First-principles data

CoInO4 (space group P21/c) was studied in HISS, where its volume equals 10.0 Å³/atom.